Simulation summary

r2SCAN meta-GGA run on 2H-LiTaS2 finished: mean electron mass = 0.54 m_e
r2SCAN meta-GGA run on TiP-type ZrAs in P63/mmc, No. 194, (10-11) face, half a plane of As termination above As and Zr finished: work function = 4.35 eV
r²SCAN with HSE06 band edges run on BeAu/3C-SiC(100) contact (remark: this method failed its lab check) finished: electron barrier = 0.30 eV, hole barrier = 1.92 eV
r2SCAN meta-GGA run on rhombohedral strontium zinc chromium oxide SrZnCr2O8 in R-3, No. 148 finished: elastic constant (C15) = -3.2 GPa
r2SCAN meta-GGA run on monoclinic rubidium potassium vanadium oxide Rb2K2V2O7 in C2/m, No. 12 finished: energy above hull = 0.0 meV/atom, cohesive energy = 4.97 eV/atom, density = 3.27 g/cm³
r2SCAN meta-GGA run on Pd7Se2 in P21/c finished: energy of formation = -0.17 eV/atom
r2SCAN meta-GGA run on hexagonal Sc5MgSn3 intermetallic in P63/mcm, No. 193 finished: net moment = 0.30 μB/atom
r²SCAN+rVV10 run on monoclinic C10H17NO3 in P21, No. 4 finished: distance to the next valence band = 0.00 eV
r²SCAN+U run on monoclinic FeAsO4 finished: isochoric specific heat at 298 K = 0.553 J/(g K)
r²SCAN+rVV10 with HSE06 band edges run on cubic ordered In0.75Al0.25As in P-43m, No. 215, vacancy on the arsenic sublattice (V_As), in the growth that favours it most (remark: further charges may be stable) finished: formation energy with Fermi level at valence band top (charge +3) = 1.71 eV, formation energy with Fermi level at valence band top (charge +2) = 1.86 eV, formation energy with Fermi level at valence band top (charge +1) = 1.56 eV, formation energy with Fermi level at valence band top (charge 0) = 2.42 eV, formation energy with Fermi level at valence band top (charge -1) = 3.18 eV, formation energy with Fermi level at valence band top (charge -2) = 4.81 eV
r2SCAN meta-GGA run on orthorhombic lanthanum plutonium oxide La3PuO7 in Cmcm, No. 63 finished: energy of formation = -3.60 eV/atom
r2SCAN meta-GGA run on orthorhombic lanthanum yttrium oxide LaYO3 in Ibca, No. 73, (011) face, LaO termination above O and, on the other side, O termination above Y finished: mean surface energy = 1.06 J/m², filled surface states above valence top = 0.19 eV, empty surface states below conduction bottom = 0.61 eV, mean tensile surface stress averaged over directions = 0.3 N/m
r2SCAN meta-GGA run on Ca2YPaN4 in P2/m finished: mean Bader basin volume (Ca) = 12.5 Å³, mean Bader basin volume (Y) = 13.1 Å³, mean Bader basin volume (Pa) = 16.6 Å³, mean Bader basin volume (N) = 16.7 Å³
r2SCAN meta-GGA run on monoclinic scandium tungsten gallium carbide Sc4W2Ga3C3 in C2/c, No. 15 finished: resistivity times mean free path along worst axis = 50.9 ×10⁻¹⁶ Ω m²
DFT (PBEsol) run on tetragonal Fe3GaTl2 intermetallic in P4/mmm, No. 123 finished: largest spin moment on one atom = 2.442 μB, orbital moment of the most magnetic element = 0.108 μB, shear modulus (Hill average) = 27.96 GPa, Young's modulus (Hill average) = 76.82 GPa, elastic constant C11 = 128.6 GPa, elastic constant C12 = 106.1 GPa
r2SCAN meta-GGA run on rhombohedral cobalt platinum germanide CoPtGe4 in R-3m, No. 166 finished: unscreened plasma energy of free electrons = 5.02 eV, least unscreened plasma energy over polarisations = 4.83 eV, lowest plasmon = 19.16 eV, sunlight absorbed by an opaque piece = 41 %, daylight through a 10 nm film = 24 %, width of hyperbolic range = 0.00 eV
r²SCAN+rVV10 run on a-Ta–Al–Hf–O (12 at.% Ta, 11.6 at.% Al, 9.7 at.% Hf and 66.7 at.% O) (remark: a learned potential made the glass) finished: density = 6.97 g/cm³
r²SCAN+D3(BJ) run on 1T-HfSe2 in P-3m1, No. 164, -1% uniaxial strain along [11-20] finished: lowest optical phonon at the zone centre (negative if imaginary) = 106.0 cm⁻¹, mean lattice thermal conductivity at 300 K = 8.731 W/(m K), lattice thermal conductivity across the c axis at 300 K = 12.03 W/(m K), lattice thermal conductivity along the c axis at 300 K = 2.138 W/(m K), mean lattice thermal conductivity at 300 K with a single isotope of each element = 8.826 W/(m K)
r2SCAN meta-GGA run on Sr3Mg7Ga4 in Immm finished: energy of formation = -0.28 eV/atom
r²SCAN0 run on monoclinic Cs15Ca16NiI16Br32 in Cm, No. 8 finished: density = 3.86 g/cm³, energy above competing phases = 23 meV/atom
r2SCAN meta-GGA run on orthorhombic YMnIr intermetallic in Imma, No. 74 finished: sizes of spin moments (with spin-orbit coupling, Mn) = 3.51 μB
r²SCAN+U run on tetragonal rubidium silver copper fluoride Rb4AgCu3F12 in I4/mmm, No. 139 finished: energy above hull = 10 meV/atom, density = 4.94 g/cm³
HSE06 hybrid DFT run on monoclinic strontium tantalum oxide Sr2Ta2O7 in P21/c, No. 14 finished: calculated band gap = 4.53 eV; vs experiment: Sr2Ta2O7 (Cmcm): band gap 4.6 eV (powder)
r²SCAN shifted to the HSE06 gap run on orthorhombic lithium oxide LiO3 in Imm2, No. 44 finished: refractive index at 589 nm (along a) = 2.02, refractive index at 589 nm (along b) = 2.20, refractive index at 589 nm (along c) = 1.56
r2SCAN meta-GGA run on rhombohedral Ca3Pt6SiB2 in R-3m, No. 166 finished: elastic constant (C11) = 263 GPa, elastic constant (C12) = 90.8 GPa, elastic constant (C13) = 92.4 GPa, elastic constant (C33) = 262 GPa, elastic constant (C44) = 50.5 GPa, elastic constant (C14) = -0.5 GPa
r²SCAN+rVV10 run on monoclinic strontium zinc bismuth nitride Sr2ZnBiN in P21/m, No. 11, (10-1) face, Bi termination above Sr, from the bulk band edges finished: surface electron affinity = 3.02 eV
r2SCAN meta-GGA run on orthorhombic Ba5Sb2O2 in Ima2, No. 46 finished: net moment = 0.00 μB/atom
r2SCAN meta-GGA run on orthorhombic scandium hafnium arsenide Sc3HfAs4 in Cmmm, No. 65 finished: mean Bader charge (Sc) = 1.65 e, mean Bader charge (Hf) = 1.83 e, mean Bader charge (As) = -1.70 e
r2SCAN meta-GGA run on orthorhombic gold bismuth phosphide Au2BiP2 in Cmcm, No. 63 finished: interband ε2 (0.5 eV) = 45, interband ε2 (0.75 eV) = 50, interband ε2 (1 eV) = 27, interband ε2 (1.25 eV) = 21, interband ε2 (1.5 eV) = 20, interband ε2 (2 eV) = 16
r2SCAN meta-GGA run on tetragonal BaAl4 intermetallic in I4/mmm, No. 139 finished: highest phonon energy = 43 meV
r²SCAN+rVV10 run on orthorhombic beryllium tin chloride BeSnCl4 in Pmn21, No. 31 finished: electron density of states mass = 4.4 m_e, effective density of conduction states at 300 K = 2.3e+20 per cm³, distance to the next conduction band = 0.00 eV, hole mass = 1.0 m_e, hole density of states mass = 1.7 m_e, effective density of valence states at 300 K = 5.7e+19 per cm³
r²SCAN+rVV10 shifted to the HSE06 gap run on monoclinic scandium tin selenide Sc2SnSe4 in C2/m, No. 12 finished: refractive index at long wavelengths = 3.10, electronic permittivity = 9.62, refractive index at 589 nm = 3.72, birefringence at long wavelengths = 0.190, birefringence at 589 nm = 0.314, onset of direct absorption at 1 per μm = 1.41 eV